Computed values

- MgGaAlO4 (Imma): r²SCAN quadrupole coupling size (Ga) 7.76 MHz, highest NQR line (Ga) 4.00 MHz, field gradient Vzz (Al) -1.54 ×10²¹ V/m², field gradient's asymmetry (Al) 0.18, quadrupole coupling size (Al) 5.47 MHz, highest NQR line (Al) 1.63 MHz
- MnCu$_{2}$Au$_{2}$ (C2/m): r²SCAN quadrupole coupling size (Cu) 4.58 MHz, highest NQR line (Cu) 2.59 MHz